crystal	symmetry	system	lab value	functional	remark	result
Bi2 La1 Pb2	No. 63	-	-	r2SCAN+rVV10, harmonic	-	edge wavenumber ratio ν_high/ν_low for the first gap in the r2SCAN lattice vibration spectrum (1 in the absence of a gap) 1; r2SCAN zero-point vibrational energy 11.9 meV atom⁻¹; phonon entropy at 298 K calculated with r2SCAN 282.5 J/(mol K)
Hf2 La1 Ni1	No. 123	-	-	PBEsol+DMFT	-	Sommerfeld coefficient γ 12.452 mJ/(mol K²)
Ge1 Hf3 Nb3 Si2	No. 189	-	-	PBEsol+DMFT	-	Sommerfeld coefficient γ 11.781 mJ/(mol K²)
Al1 B6 Hf2	-	film with its surfaces parallel to the (10-10) planes, about 9 Å thick ({11-20} on the underlying hexagonal axes), with Ti for the outermost Hf	-	PBEsol+DMFT	-	Sommerfeld coefficient γ 11.628 mJ/(mol K²)
Pa2CmO6	P-3m1	-	-	r²SCAN	-	E above hull 6 meV atom⁻¹; atomization energy per atom 7.60 eV atom⁻¹; electronic DOS g(E_F) 0.32 per eV per atom; band value of the electronic specific heat coefficient 0.90 ×10⁻⁴ k_B/K per atom; density 10.85 g/cm3; net magnetisation 1 μB per formula unit
Cu1 V1	No. 123	-	-	PBEsol+DMFT	-	Sommerfeld coefficient γ 9.610 mJ/(mol K²)
Au1 F12 Sb2	No. 2	-	-	r2SCAN+rVV10	-	constant-volume heat capacity (Cv, 50 K) 84 J/(mol K); constant-volume heat capacity (Cv, 100 K) 165 J/(mol K); constant-volume heat capacity (Cv, 200 K) 258 J/(mol K); constant-volume heat capacity (Cv, 298 K) 304 J/(mol K); constant-volume heat capacity (Cv, 600 K) 352 J/(mol K); constant-volume heat capacity (Cv, 1000 K) 366 J/(mol K)
B1 Cl2 K1 O3 Zn2	No. 155	-	-	r²SCAN	-	mass density at 300 K 2.63 g/cm3; static-lattice bulk modulus 27 GPa; inverse compressibility at 0 K 26 GPa; inverse compressibility at 300 K 26 GPa; constant-pressure heat capacity at 300 K 174.6 J/(mol K); gravimetric heat capacity (T = 300 K) 0.583 J g⁻¹ K⁻¹
a-Fe₇₂B₁₆Hf₁₂	-	-	-	r²SCAN	a learned potential made the glass	vibrational entropy at 300 K 3.32 k_B per atom; zero-point energy 44.0 meV atom⁻¹
Ba1 Ca1 Sn1	No. 129	-	-	r²SCAN	-	constant-volume heat capacity (Cv, 50 K) 40.2 J/(mol K); constant-volume heat capacity (Cv, 100 K) 61.2 J/(mol K); constant-volume heat capacity (Cv, 200 K) 70.8 J/(mol K); constant-volume heat capacity (Cv, 298 K) 72.9 J/(mol K); constant-volume heat capacity (Cv, 600 K) 74.4 J/(mol K); constant-volume heat capacity (Cv, 1000 K) 74.7 J/(mol K)
pyrite-type palladium diarsenide (PdAs2)	-	-	-	PET-OMAD-S (machine-learned potential)	-	isotropically averaged linear thermal expansion coefficient (TEC) at 300 K 9.714 10⁻⁶/K; Grüneisen parameter at 300 K 1.609; constant-pressure heat capacity at 300 K 70.89 J/(mol K); absolute entropy at 298.15 K 92.73 J/(mol K)
Bi2 In1 Pd4 Sb1	No. 44	-	-	PBEsol+DMFT	-	Sommerfeld coefficient γ 7.552 mJ/(mol K²)
Cl3 F4 Pb1	No. 2	-	-	r2SCAN+rVV10	-	E above hull 52 meV atom⁻¹; atomization energy per atom 2.66 eV atom⁻¹; electronic DOS g(E_F) 0.19 per eV per atom; band value of the electronic specific heat coefficient 3.60 mJ/(mol K²); density 4.06 g/cm3; formation energy with SOC -1.305 eV atom⁻¹
ordered Mg₀.₂₅Zn₀.₇₅O	No. 31	-	-	a learned potential, harmonic, at constant volume, on a structure that the potential relaxed and DFT didn't	-	lattice specific heat C_v at 298 K (harmonic phonons, ML potential) 38.2 J/(mol K)
calcium metavanadate (CaV₂O₆)	No. 12	-	standard entropy = 179.1 J/(mol K) (single crystal, 298 K)	r²SCAN	-	50 K vibrational entropy 11.7 J/(mol K); 100 K vibrational entropy 41.4 J/(mol K); 200 K vibrational entropy 108.9 J/(mol K); 298 K vibrational entropy 167.4 J/(mol K); 600 K vibrational entropy 297.0 J/(mol K); 1000 K vibrational entropy 405.0 J/(mol K)
TiIrPdZn	I-4m2	-	-	r²SCAN	-	E above hull 61 meV atom⁻¹; atomization energy per atom 5.06 eV atom⁻¹; electronic DOS g(E_F) 0.32 per eV per atom; band value of the electronic specific heat coefficient 3.04 mJ/(mol K²); density 11.95 g/cm3; formation energy with SOC -0.705 eV atom⁻¹
Al1 Mn2 Pd8	No. 12	-	-	r²SCAN	-	E above hull 27 meV atom⁻¹; atomization energy per atom 4.36 eV atom⁻¹; electronic DOS g(E_F) 0.30 per eV per atom; band value of the electronic specific heat coefficient 7.8 mJ/(mol K²); density 10.11 g/cm3
Ni1 Rh3 Se8	No. 12	-	-	r2SCAN+rVV10	-	E above hull 51 meV atom⁻¹; atomization energy per atom 4.10 eV atom⁻¹; electronic DOS g(E_F) 0.47 per eV per atom; band value of the electronic specific heat coefficient 13.2 mJ/(mol K²); density 7.25 g/cm3
Ga4 Tb1 Ti2	No. 139	(101) face, 8.4 Å film	-	PBEsol+DMFT	-	Sommerfeld coefficient γ 19.474 mJ/(mol K²)
ZrNi2Al5	I4/mmm	-	-	PBEsol+DMFT	-	Sommerfeld coefficient γ 5.984 mJ/(mol K²)
Ti3Sb	Pmmn	-	-	r²SCAN	-	E above hull 61 meV atom⁻¹; atomization energy per atom 4.53 eV atom⁻¹; electronic DOS g(E_F) 0.77 per eV per atom; band value of the electronic specific heat coefficient 7.24 mJ/(mol K²); density 6.18 g/cm3; formation energy with SOC -0.381 eV atom⁻¹
Ba1 Ga1 O6 Sb1 Sr1	No. 216	-	-	a learned potential, harmonic, on a structure that the potential relaxed and DFT didn't	-	upper edge divided by lower edge of the lowest-frequency gap in the phonon spectrum computed with a machine-learning force field (1 without a gap) 1.02; MLIP zero-point energy E_ZPE 59.4 meV atom⁻¹; vibrational entropy at 298 K from a machine-learning potential 222 J/(mol K)
Hf3Ni2Si3	Cmcm	-	-	r²SCAN	-	constant-volume heat capacity (Cv, 50 K) 43.2 J/(mol K); constant-volume heat capacity (Cv, 100 K) 101.6 J/(mol K); constant-volume heat capacity (Cv, 200 K) 157.6 J/(mol K); constant-volume heat capacity (Cv, 298 K) 177.6 J/(mol K); constant-volume heat capacity (Cv, 600 K) 193.6 J/(mol K); constant-volume heat capacity (Cv, 1000 K) 197.6 J/(mol K)
Co2 Ge2 Pd1 Pt1	No. 38	at 3 GPa	-	PBEsol+DMFT	-	Sommerfeld coefficient γ 29.286 mJ/(mol K²)
CaCo2Ga	Pmma	-	-	r²SCAN	-	E above hull 71 meV atom⁻¹; atomization energy per atom 3.79 eV atom⁻¹; electronic DOS g(E_F) 0.47 per eV per atom; band value of the electronic specific heat coefficient 4.44 mJ/(mol K²); density 5.56 g/cm3
rhombohedral Cr2Se3	R-3	-	Cr2Se3 (M (monoclinic, I2/m), C2/m): density = 5.84 g/cm³ (X-ray density); Cr2Se3 (phase not stated): cohesive energy = 3.47 eV per atom (heats of formation)	r²SCAN	-	E above hull 0.0 meV atom⁻¹; atomization energy per atom 3.75 eV atom⁻¹; electronic DOS g(E_F) 0.03 per eV per atom; band value of the electronic specific heat coefficient 0.35 mJ/(mol K²); density 5.53 g/cm3
TiNb2Si6	C222	-	-	r²SCAN	-	E above hull 0.0 meV atom⁻¹; atomization energy per atom 5.60 eV atom⁻¹; electronic DOS g(E_F) 0.23 per eV per atom; band value of the electronic specific heat coefficient 4.95 mJ/(mol K²); density 5.16 g/cm3
ordered Ni₃Ge₀.₅Si₀.₅	No. 123	-	-	r²SCAN	-	E above hull 45 meV atom⁻¹; atomization energy per atom 4.85 eV atom⁻¹; electronic DOS g(E_F) 0.53 per eV per atom; band value of the electronic specific heat coefficient 5.00 mJ/(mol K²); density 8.75 g/cm3
Sc2CoNi	Amm2	-	-	r²SCAN	-	E above hull 140 meV atom⁻¹; atomization energy per atom 4.62 eV atom⁻¹; electronic DOS g(E_F) 0.74 per eV per atom; band value of the electronic specific heat coefficient 7.00 mJ/(mol K²); density 5.20 g/cm3
Al9 Pt3 Sr1	No. 155	-	-	r²SCAN	-	E above hull 0.0 meV atom⁻¹; atomization energy per atom 4.73 eV atom⁻¹; electronic DOS g(E_F) 0.22 per eV per atom; band value of the electronic specific heat coefficient 6.8 mJ/(mol K²); density 6.47 g/cm3; formation energy with SOC -0.790 eV atom⁻¹
Ni3 Pd1 Pt4	No. 139	+0.5% biaxial strain in the (110) plane	-	PBEsol+DMFT	-	Sommerfeld coefficient γ 51.240 mJ/(mol K²)
Co1 Sc1 Ti1 Zn1	No. 99	-	-	PBEsol+DMFT	-	Sommerfeld coefficient γ 12.736 mJ/(mol K²)